copper oxide Cu2O [Fd-3m]; GW (G0W0 from r²SCAN); calculated band gap: 3.11 eV [measured: Cu2O (phase not stated): band gap = 2.0 eV (298 K, bulk, approximate value)]
Ta2W2CN3 [Pmm2]; hybrid DFT (HSE06); calculated band gap: 0.00 eV
ordered AlAs0.6Sb0.4 [R3m]; DFT (r2SCAN); calculated band gap: 1.08 eV
GeSiC [Ima2], under 9 GPa pressure; DFT (LDA); calculated band gap: 0.00 eV
MnPd2Pt2Ni3 [I4mm], 1 + 1 superlattice; vdW-DF2; calculated band gap: 0.00 eV
ordered Mg0.75Cd0.125Zn0.125O [P4/mmm]; hybrid DFT (HSE06); calculated band gap: 2.95 eV
potassium europium fluoride K2EuF6 [Immm]; DFT (r2SCAN); calculated band gap: 0.31 eV
silver indium tin telluride AgInSnTe4 [I-4]; hybrid DFT (HSE06); calculated band gap: 1.31 eV
KLiCdO2 [C2/m]; hybrid DFT (HSE06); calculated band gap: 2.80 eV
thallium praseodymium molybdenum oxide TlPrMo2O8 [Pbcn]; DFT (r2SCAN) (remark: 4f levels left out); calculated band gap: 3.59 eV
potassium cadmium oxide K6Cd2O5 [Cm]; DFT (r2SCAN); calculated band gap: 1.56 eV
ordered Hf0.5Zr0.5SeTe [Pm]; rVV10; calculated band gap: 0.00 eV
LaTiSbO6 [P312]; hybrid DFT (HSE06); calculated band gap: 4.76 eV
ZrSeHBr [R3m]; r²SCAN+D3(BJ); calculated band gap: 2.02 eV
CdGaSbS [R3m]; DD-r²SCANH with spin-orbit coupling; calculated band gap: 0.80 eV
YHOSe [P2_1/m]; RS-DDH; calculated band gap: 3.47 eV
LiSn2P3O10 [P2_1/c]; hybrid DFT (HSE06); calculated band gap: 5.15 eV
lead arsenide PbAs [C2/m]; hybrid DFT (HSE06); calculated band gap: 0.00 eV
SnRuTe [P21/c]; hybrid DFT (HSE06); calculated band gap: 0.62 eV
Al2Te4O11 [P2_1/c], start: r²SCAN; GW (G0W0 from r²SCAN); calculated band gap: 4.91 eV
potassium mercury tin sulfide K2HgSnS4 [C2]; hybrid DFT (HSE06); calculated band gap: 2.75 eV
Pr(OH)2Cl [P2_1/m]; hybrid DFT (HSE06) (remark: 4f levels left out); calculated band gap: 6.45 eV
ordered Ga0.8Al0.1In0.1As0.2P0.8 [C2]; SOGGA; calculated band gap: 1.26 eV
bismuth palladium tin oxide BiPdSnO6 [P-31c]; DFT (r2SCAN); calculated band gap: 0.00 eV
cobalt zinc silicide Co2Zn2Si [P-3m1]; DFT-PBEsol; calculated band gap: 0.00 eV
Pb4SnS2Se3 [R-3m], (11-20) face, slab thickness = 6.4 Å; DFT-PBEsol; calculated band gap: 0.16 eV
thallium calcium cadmium oxide Tl4CaCdO8 [R3m]; hybrid DFT (HSE06); calculated band gap: 0.45 eV
strontium calcium telluride SrCa2Te3 [P-3m1]; DFT-PBEsol; calculated band gap: 1.40 eV
thallium copper gold iodide Tl2CuAuI6 [I4/mmm], at the lattice parameters of Cs2CuAuI6; hybrid DFT (HSE06) (remark: doubtful: two programs disagree under PBEsol); calculated band gap: 1.51 eV
sodium thallium nickel oxide Na2TlNiO4 [P2/m]; hybrid DFT (HSE06); calculated band gap: 1.25 eV
ordered Hg0.5Mg0.5Se [R3m]; vdW-DF; calculated band gap: 0.36 eV
C20H32O2Si4 [P-1]; hybrid DFT (HSE06); calculated band gap: 4.89 eV